Simulation summary

formula  symmetry  method  remark  magnetic moment [μB/formula unit]
Mn5Rh  P4/mmm  r²SCAN  another spin order may be lower  20.23